r2SCAN+rVV10 run on Ge2 K3 Pt4 in P-62m finished: conventional cell volume = 232.4 Å³, number of formula units Z = 1
r²SCAN run on KPb2IrO6 in Pnnm finished: cell volume = 299.4 Å³, number of atoms in the cell = 20
r²SCAN run on Ba1 Cs3 O8 Tc2 in P-3m1 finished: unit cell volume (Z = 1) = 308.1 Å³, volume per atom = 22.01 Å³
GGA-PBEsol run on Cd1 Li2 Sn1 Te4 in I-42m finished: unit-cell volume (Z = 2) = 510.2 Å³
HISS run on ZnLaYAl in F-43m finished: unit-cell volume = 408.3 Å³, number of formula units Z = 4
r²SCAN run on Sc1 Se3 Si1 in R-3 finished: cell volume (hexagonal axes, Z = 6) = 764.1 Å³
r2SCAN+rVV10 run on Bi2 O5 Sr2 in P-3 finished: unit cell volume = 1105 Å³, number of formula units Z = 6, volume per atom = 20.46 Å³
WC run on Ag1 Al1 Sn2 Sr1 in I-4m2 (remark: doubtful: it relaxed to a cell whose proportions differ from the given one's by over 8%) finished: volume of the unit cell (Z = 2) = 253.9 Å³